{"compound": "PtB", "space_group": "No. 139", "method": "BEEF-vdW", "DOS within ~0.2 eV of E_F [states/eV per atom]": 0.113, "isotropically averaged Drude plasma energy [eV]": 3.503, "basal-plane Drude plasma energy ħω_p [eV]": 3.944, "intraband plasma frequency ω_p (E ∥ c) [eV]": 2.390, "product of resistivity and electron mean free path, averaged over directions [10⁻¹⁶ Ω m²]": 33.96, "ρλ perpendicular to the c-axis [10⁻¹⁶ Ω m²]": 28.29}
{"compound": "NaCoF4", "space_group": "No. 14", "method": "r2SCAN+U", "calculated E_gap [eV]": 2.8}
{"compound": "CuAuSe3S", "space_group": "No. 11", "method": "r2SCAN", "abs(C_Q) for S [MHz]": 23.7, "S NQR frequency ν_NQR (highest line) [MHz]": 12.1}
{"compound": "Nd2O2S", "space_group": "No. 164", "system": "electrons", "method": "HSE06", "max. power factor/τ (T = 300 K) [×10¹⁰ W/(m K² s)]": 6.5, "max. power factor/τ (T = 600 K) [×10¹⁰ W/(m K² s)]": 17, "max. power factor/τ (T = 900 K) [×10¹⁰ W/(m K² s)]": 32}